Simulation summary

[r2SCAN+U] Cu2FeF6 (space group No. 14): first-order pressure coefficient of the electronic gap = 21.6 meV/GPa, calculated ∂E_g/∂(ln V) = -0.97 eV, calculated dE_g^dir/d ln V = -0.92 eV, d ln μ/d ln V of the magnetic moment μ = 0.01, inverse volume compressibility = 45.0 GPa
[DFT-r2SCAN] Sr3Ga3SbSi2O14 (space group No. 150): first-order pressure coefficient of the electronic gap = 60.9 meV/GPa, calculated ∂E_g/∂(ln V) = -6.71 eV, calculated dE_g^dir/d ln V = -6.14 eV, inverse volume compressibility = 110 GPa